Calculated properties

Eu2SeAt2 (space group R-3m, No. 166); r²SCAN+rVV10; effective mass of electrons in the (001) plane: 0.36 m0; electron effective mass along c: 8.5 m0
Cs6H3IBr2 (space group C2/m, No. 12); r²SCAN+rVV10; effective electron mass at 22° to the [10−1] direction: 0.52 m0; conduction-band effective mass along b: 0.56 m0; effective electron mass at 19° to the [101] direction: 0.57 m0
Fr2WOCl5 (space group I4mm, No. 107); r²SCAN+U+rVV10; effective mass of electrons in the (001) plane: 12 m0; electron effective mass along c: 5.2 m0
BaVO3 (space group Cm, No. 8); r²SCAN+U; effective mass of electrons at an angle of 4° to the normal of the ab plane: 0.63 m0; conduction-band effective mass along b: 3.4 m0; me* (4° from [100]): 4.3 m0
CsTbSnI6 (space group P312, No. 149); r²SCAN+rVV10; effective mass of electrons in the (001) plane: 1.8 m0; electron effective mass along c: 11 m0
MgHgBr2 (space group R-3m); r²SCAN+rVV10; effective mass of electrons in the (001) plane: 0.22 m0; electron effective mass along c: 2.9 m0
LiUBr4 (space group C2/m, No. 12); r²SCAN+rVV10; conduction-band effective mass along b: 0.78 m0; me* (6° from [100]): 1.1 m0; effective mass of electrons at an angle of 6° to the normal of the ab plane: 14 m0
ThHSI (space group R3m, No. 160); r²SCAN+rVV10; effective mass of electrons in the (001) plane: 1.2 m0; electron effective mass along c: 29 m0